1. cubic Ti<sub>2</sub>Rh<sub>6</sub>B (space group Fm-3m): r2SCAN meta-GGA mean linear thermal expansion (100 K) 5.2 ppm/K, mean linear thermal expansion (200 K) 7.5 ppm/K, mean linear thermal expansion (300 K) 8.3 ppm/K, mean linear thermal expansion (400 K) 8.7 ppm/K, mean linear thermal expansion (500 K) 8.9 ppm/K, mean linear thermal expansion (700 K) 9.2 ppm/K
2. tetragonal Mg<sub>2</sub>Pt (space group I4/mcm): r2SCAN meta-GGA mean linear thermal expansion (100 K) 7.4 ppm/K, mean linear thermal expansion (200 K) 11.0 ppm/K, mean linear thermal expansion (300 K) 12.0 ppm/K, mean linear thermal expansion (400 K) 12.5 ppm/K, mean linear thermal expansion (500 K) 12.7 ppm/K, mean linear thermal expansion (700 K) 12.9 ppm/K
3. TaW3 (space group Fm-3m): r2SCAN meta-GGA mean linear thermal expansion (100 K) 3.1 ppm/K, mean linear thermal expansion (200 K) 4.3 ppm/K, mean linear thermal expansion (300 K) 4.6 ppm/K, mean linear thermal expansion (400 K) 4.7 ppm/K, mean linear thermal expansion (500 K) 4.7 ppm/K, mean linear thermal expansion (700 K) 4.8 ppm/K
4. chalcopyrite CdGeAs<sub>2</sub> (space group I-42d): r2SCAN+rVV10 mean linear thermal expansion (100 K) 2.8 ppm/K, mean linear thermal expansion (200 K) 5.4 ppm/K, mean linear thermal expansion (300 K) 6.1 ppm/K, mean linear thermal expansion (400 K) 6.4 ppm/K, mean linear thermal expansion (500 K) 6.5 ppm/K, mean linear thermal expansion (700 K) 6.7 ppm/K